Simulation summary

Formula  Space group  Theory  Switching barrier upper bound [meV/atom]  Polar well depth upper bound [meV/atom]  Ideal switching field upper bound [MV/cm]  Non-polar reference's energy above the crystal [meV/atom]
N₈Si₅Sr₂  Pmn2₁, orthorhombic  r2SCAN meta-GGA  279  235  112  279